Formula	Symmetry	Theory	Result
InGe2TaO8	C2/c	r2SCAN meta-GGA	cell volume 507.4 Å³; number of formula units Z 4; volume per atom 10.57 Å³
Pt3Pd3Ag3InGa2	Cmm2	HSE06 hybrid DFT	volume of the unit cell 381.7 Å³; number of atoms in the cell 24
BaB2O4	Aea2	r2SCAN+rVV10	volume of the conventional unit cell (Z = 4) 387.5 Å³; volume per atom 13.84 Å³
SrPd5Ge2	Immm	r2SCAN meta-GGA	unit cell volume (16 atoms) 286.2 Å³
Ir3Co	R-3m	DFT (PBEsol)	cell volume (hexagonal axes) 159.3 Å³; number of formula units Z 3
La2Y4LiAg5	I4/mmm	PET-OMat-S (machine-learned potential)	cell volume (24 atoms) 614.2 Å³
Sc5Cu12Al12	I-43m	DFT (PBEsol)	unit-cell volume 841.0 Å³; number of atoms in the cell 58
CsPbCl3	I4/mcm	PET-OMAD-S (machine-learned potential)	unit-cell volume 687.1 Å³; number of formula units Z 4
NaCa7	Fm-3m	r2SCAN meta-GGA	unit-cell volume (32 atoms) 1364 Å³
NaLi5F6	P-3m1	HSE06 hybrid DFT	unit cell volume 105.1 Å³; number of atoms in the cell 12
Cs2LiBiO3	Pnma	HSE06 hybrid DFT	unit cell volume (Z = 4) 703.6 Å³; volume per atom 25.13 Å³
Nb2TiNi	P4mm	r2SCAN meta-GGA	unit cell volume (4 atoms) 63.51 Å³
ScVO3	R3c	r2SCAN+D3(BJ)-ATM	unit cell volume (hexagonal axes, 30 atoms) 321.5 Å³
zircon-type CaCrO4	-	r2SCAN+U	cell volume V (24 atoms) 326.9 Å³
Ca2Rh3Co	R-3m	DFT (PBEsol)	volume of the conventional unit cell (hexagonal axes, Z = 3) 298.6 Å³
MgTa2Ti	P4/mmm	HSE06 hybrid DFT	volume of the unit cell 73.86 Å³; number of atoms in the cell 4
TiPo	P6_3/mmc	r2SCAN meta-GGA	cell volume V (4 atoms) 94.29 Å³
Cu2PdO4	C2/m	r2SCAN+U	volume of the conventional unit cell 150.9 Å³; number of atoms in the cell 14
epsilon-Fe	-	RPBE	volume of the conventional unit cell 20.84 Å³; number of atoms in the cell 2
LuY2N3	Immm	DFT (PBE)	unit cell volume (Z = 2) 172.2 Å³; volume per atom 14.35 Å³
Sc2Ni2Sn3	Cmcm	r2SCAN meta-GGA	unit cell volume 544.3 Å³; number of atoms in the cell 28
BaLi2SnSe4	I-42m	DFT (PBE)	cell volume 446.0 Å³; number of atoms in the cell 16; volume per atom 27.88 Å³
La2RhPdB2N2	C2	r2SCAN+D3(BJ)-ATM	volume of the unit cell (Z = 6) 678.4 Å³
TiO2	P3121	GFN1-xTB (tight binding)	volume of the unit cell 153.2 Å³; number of atoms in the cell 9